Computed values

1. MgMo$_2$N$_3$ (P6$_3$/mmc): r²SCAN with the coupling to phonons Sommerfeld coefficient γ in r2SCAN 6.02 mJ/(mol K²)
2. YPd2In (Fm-3m): r²SCAN with the coupling to phonons Sommerfeld coefficient γ in r2SCAN 7.34 mJ/(mol K²)
3. TaRu7 (P-6m2): r²SCAN with the coupling to phonons Sommerfeld coefficient γ in r2SCAN 34.75 mJ/(mol K²)
4. KAgCd (Imm2): r²SCAN with the coupling to phonons Sommerfeld coefficient γ in r2SCAN 3.18 mJ/(mol K²)
5. Ti$_3$Nb$_2$CN$_4$ (P-3m1): r²SCAN with the coupling to phonons Sommerfeld coefficient γ in r2SCAN 10.50 mJ/(mol K²)
6. Hf$_3$Nb$_2$B$_6$ (Cmmm): r²SCAN with the coupling to phonons Sommerfeld coefficient γ in r2SCAN 8.28 mJ/(mol K²)